DFT results

When HfInS (P4/nmm) is calculated with r2SCAN+rVV10, the unit cell volume is 118.1 Å³, the number of atoms in the cell is 6 and the volume per atom is 19.69 Å³.
We ran DFT (PBEsol) on Li2NaAs (Fm-3m) and found that its unit cell volume (16 atoms) is 262.8 Å³ and its volume per atom is 16.43 Å³.
We ran MACE-MPA-0+D3(BJ) (machine-learned potential) on SbSeI (P63mc) and found that its unit cell volume is 194.0 Å³, its number of atoms in the cell is 6 and its volume per atom is 32.33 Å³.
We ran r2SCAN+U on pyrochlore Y2Ti2O7 and found that its unit cell volume (88 atoms) is 1031 Å³ and its volume per atom is 11.72 Å³.
When MgZnF4 (I41/amd) is calculated with DFT (PBE), the unit cell volume is 256.1 Å³, the number of atoms in the cell is 24 and the volume per atom is 10.67 Å³.
We ran GFN1-xTB (tight binding) on Pt2SSe3 (Pm) (remark: doubtful: it relaxed to a cell whose proportions differ from the given one's by over 8%) and found that its unit cell volume is 115.5 Å³ and its number of formula units Z is 1.
We ran rVV10 on NbPd2 (Immm) and found that its unit cell volume is 98.34 Å³ and its number of atoms in the cell is 6.
When Kr (Fm-3m) is calculated with r2SCAN+D3(BJ), the unit cell volume is 185.3 Å³, the number of atoms in the cell is 4 and the volume per atom is 46.33 Å³.
When TiP-type HfP is calculated with MACE-MPA-0 (machine-learned potential), the unit cell volume (8 atoms) is 143.0 Å³.
We ran r2SCAN+rVV10 on Sr2NiMoO6 (Fm-3m) and found that its unit cell volume is 481.7 Å³, its number of formula units Z is 4 and its volume per atom is 12.04 Å³.
When PI3 (P63cm) is calculated with rev-vdW-DF2, the unit cell volume (8 atoms) is 306.5 Å³.
We ran DFT (r2SCAN) on Zr12IrSb3 (P1) and found that its unit cell volume is 362.7 Å³ and its number of formula units Z is 1.